Simulation summary

CsCl-type DyCd / r²SCAN (remark: metallic, and in good metals electrons carry most of the heat) / electronic contribution to the thermal conductivity at 300 K (Wiedemann–Franz law): 20 W/m·K / bulk modulus divided by modulus of rigidity: 2.15 / compressional wave velocity: 3.39 km s⁻¹ / vt: 1.82 km s⁻¹ / mean sound speed: 2.03 km s⁻¹ / Debye temperature θD: 205 K / amorphous limit of the lattice thermal conductivity: 0.45 W/m·K
ZnSnF6 [R-3], interstitial hydrogen atom (H_{i}) / r2SCAN with HSE06 band edges / unpaired-electron count n_unp at a net charge of +1: 0.00 / unpaired-electron count n_unp at a net charge of 0: 1 / unpaired-electron count n_unp at a net charge of -1: 0.00
Cd4SSe2Te [Pmm2] / PET-OMAD-S (machine-learned potential) / B0: 50 GPa
ScIn2AlO6 [R3] / r²SCAN (remark: without LO-TO splitting) / highest optical phonon frequency at Γ: 671 cm⁻¹